DFT results

1. MgZnSe2 (space group Pmn21), Zn on Mg's site, in the growth that favours it most: r²SCAN+rVV10 with HSE06 band edges formation energy with Fermi level at valence band top (charge 0) 0.00 eV
2. Cu2ZnSnSe4 (space group I-42m), Al on Zn's site, in the growth that favours it most: r²SCAN with HSE06 band edges formation energy with Fermi level at valence band top (charge +1) -0.05 eV, formation energy with Fermi level at valence band top (charge 0) 0.55 eV
3. In2TiO5 (space group Pnma), O vacancy, site 4c at 0.37 0.25 0.15, in the growth that favours it most: r²SCAN with HSE06 band edges formation energy with Fermi level at valence band top (charge +2) -5.13 eV
4. Ta2Pt3Se8 (space group No. 55), platinum antisite on the tantalum site (Pt_Ta), in the growth environment that most promotes this defect: r²SCAN with HSE06 band edges formation energy with Fermi level at valence band top (charge +3) 2.03 eV, formation energy with Fermi level at valence band top (charge +2) 1.62 eV, formation energy with Fermi level at valence band top (charge +1) 1.84 eV, formation energy with Fermi level at valence band top (charge 0) 2.35 eV, formation energy with Fermi level at valence band top (charge -1) 3.21 eV, formation energy with Fermi level at valence band top (charge -2) 4.50 eV